Calculated properties

formula	symmetry	theory	unit cell volume [Å³]	number of formula units Z
strontium calcium aluminum oxide SrCaAl4O8	F-43m	r²SCAN	626.1	4